Ba6HgTe3I2 [C2/m, No. 12] / r2SCAN+rVV10 / sizes of spin moments (with spin-orbit coupling, Hg): 0.40 μB
AcScUO6 [P-31c] / r2SCAN / electron density of states mass: 32 m_e / effective density of conduction states at 300 K: 4.5e+21 per cm³ / distance to the next conduction band: 0.00 eV / hole mass: 2.5 m_e / hole density of states mass: 2.7 m_e / effective density of valence states at 300 K: 1.1e+20 per cm³
Bi3O4F [P2/c, No. 13] / r2SCAN / shear modulus: 15.6 GPa / Young's modulus: 40.4 GPa / Poisson ratio: 0.30 / density: 8.15 g/cm³ / hydrostatic bulk modulus: 32.1 GPa / universal anisotropy index: 3.2
Mg8RhAg2 [C2/m] / r2SCAN / colour CIELAB (L*): 87 / colour CIELAB (a*): -3 / colour CIELAB (b*): -1 / colour CIELAB (C*): 4
Ba2(HF2)(PF6)F2 [P-1, No. 2] / HSE06 / calculated least direct gap: 8.38 eV / calculated band gap with spin-orbit coupling: 8.37 eV
Na2WCl6 [P2_1/c, No. 14] / r2SCAN+U+rVV10 / mean Bader charge (Na): 0.89 e / mean Bader charge (W): 2.13 e / mean Bader charge (Cl): -0.65 e
V3O7 [C2/c], (110) surface / r2SCAN (remark: may be polar) / surface energy: 0.59 J/m2
LiNpSb2O8 [Cmmm, No. 65] / r2SCAN / volume: 12.6 Å³/atom
Cu7Ge3 [C2/m, No. 12] / r2SCAN / states at the Fermi level: 0.29 per eV per atom
Mn3FeAl11 [P1], no spin / r2SCAN / calculated band gap: 0.33 eV
LiGaCl4 [P21/c], (010) surface, ending in Li over Cl, from the bulk band edges / HSE06 / surface ionization energy: 8.89 eV
RuPt2P6 [P-31m] / r2SCAN / density: 7.79 g/cm³ / energy above competing phases: 319 meV/atom / cohesive energy: 4.66 eV/atom / states at Fermi level: 0.57 per eV per atom